Computed values

rMS-RPBEl run on AuPt₂ (space group Immm, no. 71) finished: N(E) within ~0.2 eV of EF = 1.360 states/eV per atom, Fermi-surface average of vF = 3.484 10⁵ m/s
DFT (r2SCAN) run on Ir2B (space group P63/mmc) finished: interband imaginary permittivity ε″ at 3 eV = 13, interband imaginary permittivity ε″ at 5 eV = 8.1
DFT (LDA) run on Ni₃B (space group Cmcm, no. 63), cobalt-for-nickel substitution (CoNi) (14-fold site), 1/18 substitution (remark: doubtful: it includes the strain energy of another functional's geometry) finished: substitution energy = 0.47 eV
DFT (r2SCAN) run on Sn₅Ba₃ (space group Cmcm, no. 63) finished: average net Bader charge per Ba atom = 1.21 e, average net Bader charge per Sn atom = -0.73 e
hybrid DFT (HSE06) run on ZrBi₂PbO₆ (space group R3, no. 146) finished: min. optical phonon freq. at Γ (imag. as negative) = 68.02 cm⁻¹
HSE06 + SOC run on TaO₂F (space group Imma, no. 74), holes finished: maximum PF/τ at 300 K = 26 ×10¹⁰ W/(m K² s), maximum PF/τ at 600 K = 48 ×10¹⁰ W/(m K² s), maximum PF/τ at 900 K = 64 ×10¹⁰ W/(m K² s)
DFT (r2SCAN) run on K₂S₂O₇ (space group C2/c, no. 15) finished: rms displacement of K along the a axis at 298 K = 0.159 Å, K rms displacement from equilibrium along b, ⟨u_b²⟩^(1/2), at 298 K = 0.174 Å, K c-axis RMS displacement at 298 K = 0.140 Å, rms displacement of S along the a axis at 298 K = 0.120 Å, S rms displacement from equilibrium along b, ⟨u_b²⟩^(1/2), at 298 K = 0.140 Å, S c-axis RMS displacement at 298 K = 0.123 Å
hybrid DFT (HSE06) run on Na₂RbGeF₈ (space group P2/m, no. 10) finished: theoretical VBM–CBM gap = 4.36 eV
r2SCAN+rVV10 run on InTl₂I₃ (space group Immm, no. 71) finished: average net Bader charge per Tl atom = 0.58 e, average net Bader charge per In atom = 0.63 e, average net Bader charge per I atom = -0.60 e
DFT-PBEsol run on LiCu3ZrTe4 (space group P-43m), +3.6% shear strain between [001] and [110] finished: threshold energy for strong absorption (10 per micrometer) = 1.973 eV, reflectivity R(λ = 589 nm) = 40.18 %, n(589 nm) = 4.293, extinction coefficient k at 589 nm = 0.830, n(193 nm) = 2.051, extinction coefficient k at 193 nm = 2.035
DFT (r2SCAN) run on Al₂AgCa₂ (space group C2/m, no. 12) finished: V/N = 24.8 Å^3/atom
DFT (r2SCAN) run on Ru₃LuO₉ (space group P2₁/m, no. 11) finished: C46 = 1.6 GPa
DFT (r2SCAN) run on Sn₄Ga₂Ca₃ (space group C2/m, no. 12) finished: electron occupation of the 5p subshell per tin atom = 3.2, barycentre of the filled part of the Sn 5p band referenced to the Fermi energy = -2.66 eV
r2SCAN + SOC run on Mg3Nb6O11 (space group P-3m1) (remark: The undoped crystal's own electrons and holes change the coefficient by 10 μV/K or more up to 10¹⁹ per cm³ at 600 K and up to 10²⁰ at 900 K, and the second set's often at heavier doping and lower temperature too. Those values, of which some even have their sign reversed, hang on the gap, and on giving electrons and holes the same relaxation time. r2SCAN usually makes a gap too narrow. HSE06 gives these bands a gap of 1.20 eV) finished: ratio of a-axis electrical conductivity to relaxation time at 300 K without doping = 0.00038 ×10¹⁸ per Ω m s, ratio of a-axis electrical conductivity to relaxation time at 600 K without doping = 0.11 ×10¹⁸ per Ω m s, ratio of a-axis electrical conductivity to relaxation time at 900 K without doping = 0.87 ×10¹⁸ per Ω m s, c-axis electrical conductivity per relaxation time σ/τ of the undoped material at 300 K = 0.00029 ×10¹⁸ per Ω m s, c-axis electrical conductivity per relaxation time σ/τ of the undoped material at 600 K = 0.078 ×10¹⁸ per Ω m s, c-axis electrical conductivity per relaxation time σ/τ of the undoped material at 900 K = 0.57 ×10¹⁸ per Ω m s
DFT-PBEsol run on Pd₄Ni₃Mg (space group P4/mmm, no. 123) finished: V/N = 13.2 Å^3/atom
DFT (r2SCAN) run on CuCNTe (space group R3m) (remark: doubtful: two programs disagree under PBEsol) finished: linear CTE α_avg (300 K) = 10.73 ppm/K, αc at 300 K = -9.467 ppm/K
DFT (r2SCAN) run on ZnTi₂N MAX phase finished: bulk modulus K = 153 GPa
DFT (r2SCAN) run on SrPtIn (space group P21/m) finished: total DOS at the Fermi energy calculated with SOC = 0.54 per eV per atom
optB88-vdW run on GaAlNSb (space group Pmn21) (remark: doubtful: the cell's symmetry or starting geometry may have kept it from a lower structure) finished: V/N = 19.4 Å^3/atom
DFT (r2SCAN) run on BaScB₂O₆ (space group C2/c, no. 15) finished: electron DOS mass mde = 1.4 m0, NC (300 K) = 4.1e+19 cm^-3, gap to the next-higher conduction band in the same spin channel = 0.07 eV, valence-band hole effective mass = 5.4 m0, valence-band density-of-states effective mass = 3.3 m0, effective valence band density of states (300 K) = 1.5e+20 cm^-3
DFT-PBEsol run on MgZn3Hg2S5Se (space group Cm) finished: theoretical VBM–CBM gap = 0.63 eV
DFT (r2SCAN) run on AlGaMgTe₂Se₂ (space group P1, no. 1) (remark: signs depend on the cell's orientation) finished: SHG tensor component d31 = 3.31 pm/V, SHG tensor component d11 = 2.83 pm/V, SHG tensor component d16 = -1.83 pm/V, SHG tensor component d13 = -1.26 pm/V
DFT-PBEsol run on Cr₂BaO₅ (space group Pmmn, no. 59) finished: D_calc = 4.846 g cm⁻³, average nearest-neighbour interatomic distance = 1.851 Å, a = 3.927 Å, b-axis length = 10.27 Å, lattice parameter c = 5.459 Å, average distance from the Ba site to its 8 nearest neighbors = 2.785 Å
DFT (r2SCAN) run on TiZnTeO₆ (space group P321, no. 150) finished: enthalpy of formation = -1.96 eV/atom